[r2SCAN+rVV10] Sr3Zr2O9 in Cmc21: E_f = -3.04 eV atom⁻¹
[r²SCAN] SnCs2Cl4 in Aea2: high-frequency dielectric constant ε∞ (r2SCAN) = 3.02
[HSE06, of the electrons alone, at long wavelengths] KCuO2 in Cmcm: birefringence Δn = 0.878, refraction index = 1.849
[r²SCAN] Mg(CN)2 in P-43m: magnetic moment = 0.00 Bohr magnetons per atom
[r²SCAN] Cr2CoSe4 in Fd-3m: E_f = -0.71 eV atom⁻¹
[GGA-PBE] AlCuNiMo in Pmmm, gallium-for-aluminum substitution (Ga_Al), Ga doping level: 12.5%: density of states within about 0.4 eV of the Fermi energy = 0.960 states/eV per atom
[r²SCAN] KSbP2O8 in R-3m: volumetric mass density = 3.05 g/cm³, cohesive energy Ec = 4.82 eV atom⁻¹
[GGA-PBE] Ni2TiZrSi2 in Pmn21: volumetric mass density = 6.10 g/cm³, energy relative to competing phases = 16 meV per atom, cohesive energy Ec = 5.89 eV atom⁻¹, D(EF) = 0.15 per eV per atom
[r²SCAN] β-VO(PO4) in Pnma: magnetic moment = 0.00 Bohr magnetons per atom
[r²SCAN] MAX-phase GaTi2N(10-12): work function Φ = 3.56 eV
[HSE] NaCaRe3O12 in P63/m: magnetic moment = 0.00 Bohr magnetons per atom
[r²SCAN] alpha-GeTe in R3m, at 1 GPa: (V − V0)/V0 = -2.974 %
[r²SCAN] NbAu3Te4 in P63/mmc: volumetric mass density = 9.85 g/cm³, energy relative to competing phases = 243 meV per atom, cohesive energy Ec = 3.28 eV atom⁻¹, D(EF) = 0.45 per eV per atom
[r²SCAN] TeSe2 in C2, gap: own, wavelength: 589, thickness: 500: calculated Kane parameter Ep for the transition across the lowest direct bandgap = 2.11 eV
[r2SCAN+rVV10] CsAuTe in Pmma: E_f = -0.79 eV atom⁻¹
[PET-MAD-S 1.6+D3(BJ) (machine-learned potential)] ZrSiC2 in R3m, at 20 GPa: cell volume per atom = 12.0 A^3/atom
[r2SCAN+U] MnNi2LiO4 in I4/mmm: volumetric mass density = 5.58 g/cm³, energy relative to competing phases = 36 meV per atom, D(EF) = 0.07 per eV per atom
[GGA-PBEsol] ZnAu2Hf in Fm-3m: bulk modulus B = 159 GPa
[GGA-PBE] AlCa2F7 in Cc: calculated direct gap Eg^dir = 7.02 eV
[r²SCAN] Sn2ZnYb2Li in P-6m2: volumetric mass density = 7.78 g/cm³, cohesive energy Ec = 2.87 eV atom⁻¹, D(EF) = 1.288 per eV per atom
[r²SCAN] CsCl-type AlSc: density of states within about 0.2 eV of the Fermi energy = 0.370 states/eV per atom, average electron speed at the Fermi level = 5.031 10⁵ m/s
[HSE] Al2O3 in Pna21: E_f = -3.13 eV atom⁻¹ [expt.: formation enthalpy -397 kcal/mol (κ, 298 K)]
[r2SCAN+rVV10] Ta2BSe2 in P63/mmc: volumetric mass density = 9.51 g/cm³, energy relative to competing phases = 299 meV per atom, cohesive energy Ec = 6.30 eV atom⁻¹, D(EF) = 0.37 per eV per atom
[HSE] ZrO2H2S in P4mm: calculated direct gap Eg^dir = 3.67 eV